Calculated properties

DFT-r2SCAN gives Heusler InAu2Zr (space group Fm-3m) (remark: doubtful) an average vF of 7.390 10⁵ m/s.
DFT-PBEsol predicts that MgNb2Sc (space group P4/mmm) has an average vF of 2.683 10⁵ m/s, a stiffness matrix element C11 of 111.2 GPa, a stiffness matrix element C12 of 113.6 GPa, a stiffness matrix element C13 of 91.59 GPa, a stiffness matrix element C33 of 130.2 GPa and a stiffness matrix element C44 of 64.78 GPa.
DFT-r2SCAN gives Ni3Pu (space group Pm-3m) an average vF of 1.020 10⁵ m/s.
DFT-PBEsol predicts that ErPtBi (space group F-43m) has an average vF of 0.710 10⁵ m/s, a degree of spin polarisation around EF of -90.52 % and a maximum site-projected spin moment of 2.630 Bohr magnetons.
DFT-r2SCAN predicts that Ti3Au (space group I4/mmm) (remark: doubtful) has an average vF of 1.906 10⁵ m/s.
DFT (LDA) gives CuPd (space group Pmmn) an average vF of 3.845 10⁵ m/s.
HISS+SOC predicts that LaTi2Ni (space group P4/mmm) (remark: doubtful) has an average vF of 2.701 10⁵ m/s.
DFT-PBEsol gives CuNiSr2 (space group R3m) (remark: doubtful) an average vF of 3.721 10⁵ m/s, a c-axis Drude plasma frequency of 3.771 eV and a c-axis resistivity scaling figure of merit (ρ0λ) of 18.67 10⁻¹⁶ Ω m².
r²SCAN+SOC gives Cu2SbTe (space group P-6m2) (remark: doubtful) an average vF of 7.965 10⁵ m/s.
DFT-PBEsol predicts that Zn2AgGa (space group P4/mmm) (remark: doubtful) has an average vF of 10.71 10⁵ m/s.
WC predicts that SnTi3 (space group Pm-3m) (+0.8% biaxial strain in the (001) plane) has an average vF of 1.815 10⁵ m/s.
AM05 predicts that Pt3Mo (space group Pm-3m) (+1.5% biaxial strain in the (001) plane, other dimensions held) (remark: doubtful) has an average vF of 2.925 10⁵ m/s.
HISS gives hcp aluminum (+0.8% uniaxial strain along [0001]) an average vF of 16.99 10⁵ m/s, an E_strain of 0.473 meV per atom and a uniaxial stress (+ tensile, − compressive) of 1.256 GPa.